DFT results

r²SCAN+DMFT at 600 K predicts that BiCo2O6 in P-31m has a magnetic-ion PDOS normalized to the total DOS at the poorer DMFT gap edge (0 when the gap is absent or determined by a wide band) of 0.00 % and an electronic heat capacity coefficient by DMFT of 29.25 mJ/(mol K²). PBEsol gives GaAl2PSb2 in P3m1 a minimum optical phonon frequency ω_min at the Γ point (imaginary modes negative) of 41.85 cm^-1, a mean linear thermal expansivity at 300 K of 4.250 ×10⁻⁶ K⁻¹, an α⊥c(300 K) of 4.455 ×10⁻⁶ K⁻¹, a linear thermal expansivity along c at 300 K of 3.841 ×10⁻⁶ K⁻¹, a Grüneisen parameter at 300 K of 0.533 and an isobaric heat capacity at 300 K of 135.96 J/(mol K). r²SCAN+rVV10 gives MgZnSnSe4 in I-4 a constant-volume heat capacity at 50 K of 62.3 J/(mol K), a constant-volume heat capacity at 100 K of 114.8 J/(mol K), a constant-volume heat capacity at 200 K of 154.0 J/(mol K), a constant-volume heat capacity at 298 K of 164.5 J/(mol K), a constant-volume heat capacity at 600 K of 172.2 J/(mol K) and a constant-volume heat capacity at 1000 K of 173.6 J/(mol K). PBEsol gives LuScB2O6 in R-3 a mean linear thermal expansivity at 300 K of 3.566 ×10⁻⁶ K⁻¹, a Grüneisen parameter at 300 K of 0.660, an isobaric heat capacity at 300 K of 162.3 J/(mol K) and an entropy at 298.15 K of 159.6 J/(mol K). r2SCAN predicts that HfCuAl2 in Cmcm has a ΔE_hull of 71 meV atom⁻¹, an energy of cohesion of 4.74 eV atom⁻¹, a N(EF) of 0.64 per eV per atom, a bare linear specific-heat coefficient γb of 6.00 mJ/(mol K²), a ρ_calc of 7.74 g/cm³ and an energy of formation including the spin-orbit interaction of -0.380 eV atom⁻¹. r²SCAN+rVV10 predicts that a-ZrO2–HfO2–Lu2O3 (56.2 mol% ZrO2, 39.6 mol% HfO2, 4.2 mol% Lu2O3) (remark: a learned potential made the glass) has a vibrational entropy (300 K) of 2.37 k_B per atom and a phonon zero-point energy of 67.0 meV atom⁻¹. r2SCAN gives Ni2Zn11 in I-43m a ΔE_hull of 0.0 meV atom⁻¹, an energy of cohesion of 2.13 eV atom⁻¹, a N(EF) of 0.13 per eV per atom, a bare linear specific-heat coefficient γb of 3.9 mJ/(mol K²) and a ρ_calc of 8.11 g/cm³. r2SCAN gives SrAu12Al6 in R-3m a ΔE_hull of 63 meV atom⁻¹, an energy of cohesion of 3.76 eV atom⁻¹, a N(EF) of 0.27 per eV per atom, a bare linear specific-heat coefficient γb of 12.3 mJ/(mol K²), a ρ_calc of 12.19 g/cm³ and an energy of formation including the spin-orbit interaction of -0.386 eV atom⁻¹. r2SCAN gives LaTaON2 in Pmc2_1 a constant-volume heat capacity at 50 K of 21.5 J/(mol K), a constant-volume heat capacity at 100 K of 48.5 J/(mol K), a constant-volume heat capacity at 200 K of 82.0 J/(mol K), a constant-volume heat capacity at 298 K of 98.5 J/(mol K), a constant-volume heat capacity at 600 K of 116.5 J/(mol K) and a constant-volume heat capacity at 1000 K of 121.5 J/(mol K). PBEsol+DMFT gives ZrMo2SiC4 in P3m1 an electronic specific-heat coefficient γ of 6.792 mJ/(mol K²). r2SCAN gives Hf2MnCo in P4/mmm a ΔE_hull of 66 meV atom⁻¹, an energy of cohesion of 5.38 eV atom⁻¹, a N(EF) of 0.45 per eV per atom, a bare linear specific-heat coefficient γb of 4.28 mJ/(mol K²), a ρ_calc of 12.52 g/cm³ and an energy of formation including the spin-orbit interaction of -0.224 eV atom⁻¹. r²SCAN+rVV10 predicts that K2Ce3S6 in C2/m has a ΔE_hull of 30 meV atom⁻¹, an energy of cohesion of 5.13 eV atom⁻¹, a N(EF) of 1.25 per eV per atom, a bare linear specific-heat coefficient γb of 32.5 mJ/(mol K²) and a ρ_calc of 3.50 g/cm³. r2SCAN predicts that Ag2CoCr2S6 in C2/m has a vib. entropy (50 K) of 42 J/(mol K), a vib. entropy (100 K) of 103 J/(mol K), a vib. entropy (200 K) of 223 J/(mol K), a vib. entropy (298 K) of 315 J/(mol K), a vib. entropy (600 K) of 494 J/(mol K) and a vib. entropy (1000 K) of 631 J/(mol K). PBEsol+DMFT predicts that IrPd3 in Pm-3m (with the lattice vectors of IrRh3) has an electronic specific-heat coefficient γ of 10.848 mJ/(mol K²). PBEsol+DMFT predicts that a (100) slab of Ni7In3 in C2/m (thickness t = 6.5 Å) has an electronic specific-heat coefficient γ of 64.56 mJ/(mol K²). r2SCAN predicts that BaRu2Ge2 in I4/mmm has a ΔE_hull of 26 meV atom⁻¹, an energy of cohesion of 4.99 eV atom⁻¹, a N(EF) of 0.37 per eV per atom, a bare linear specific-heat coefficient γb of 4.30 mJ/(mol K²) and a ρ_calc of 7.56 g/cm³.